Computed values

Ag2Nb4O11 (C2/m) by r2SCAN => cell volume V (34 atoms) 448.5 Å³
BaSn2S3 (I4/mmm) by LDA => unit cell volume (12 atoms) 312.7 Å³
BN (P-6m2) by GFN1-xTB (tight binding) => volume of the conventional unit cell (4 atoms) 37.04 Å³, volume per atom 9.260 Å³
Pd3Pt3CoAl2 (Cm) by PBEsol => cell volume 251.3 Å³, number of formula units Z 2
BaPt2Al2 (P4/nmm) by r²SCAN+SOC => cell volume 209.2 Å³, number of formula units Z 2, volume per atom 20.92 Å³
CaAl2O(BO3)2 (R-3c) by r²SCANh => unit cell volume (hexagonal axes, 72 atoms) 934.6 Å³
KPtF3 (Pm-3m) by rSCAN => volume of the unit cell 80.18 Å³, number of formula units Z 1
PbSnSb2O8 (C2/m) by PBEsol => unit cell volume (Z = 2) 332.1 Å³
Co2Cu4Al (Cm) by EAM (force field) => cell volume V (14 atoms) 171.1 Å³, volume per atom 12.22 Å³
Ti3GaC (Pm-3m) by PBEsol => volume of the conventional unit cell 69.82 Å³, number of formula units Z 1
Pt2NiCo3 (C2/m) by PBEsol => cell volume V 146.5 Å³, number of formula units Z 2
Ce2Rh3Ga (R-3m) by r2SCAN => conventional cell volume (hexagonal axes) 324.9 Å³, number of formula units Z 3
MoHg8As7P8 (P1) by r²SCAN+rVV10 => volume of the unit cell (24 atoms) 579.4 Å³
Ba2N2Te (C2/c) by r²SCAN+rVV10 => unit cell volume (Z = 4) 559.8 Å³
BaSeI (Immm) by PBEsol => volume of the unit cell (Z = 4) 470.7 Å³
CuSbS2 (R3m) by PBEsol => cell volume (hexagonal axes) 255.0 Å³, number of atoms in the cell 12
KCeSiS4 (P21/m) by r²SCAN+rVV10 => unit cell volume 349.3 Å³, number of formula units Z 2
KLi2LaF6 (P4/mmm) by r2SCAN => unit-cell volume 116.6 Å³, number of atoms in the cell 10
ZrHf4N5 (I4/m) by optB88-vdW => cell volume V 237.1 Å³, number of formula units Z 2
NbTiN2 (R3m) by PET-MAD-S 1.6 (machine-learned potential) => conventional cell volume (hexagonal axes) 150.7 Å³, number of atoms in the cell 12
Y2CI (P-3m1) by r²SCAN+rVV10 => unit cell volume 203.3 Å³, number of formula units Z 2
BaSr2Zn4 (Immm) by r2SCAN => unit cell volume (Z = 2) 421.5 Å³, volume per atom 30.11 Å³
PdZrF6 (R-3) by r2SCAN => cell volume (hexagonal axes) 431.1 Å³, number of atoms in the cell 24
La2Cu3ZnSn4 (P-4m2) by r2SCAN => unit cell volume 218.6 Å³, number of atoms in the cell 10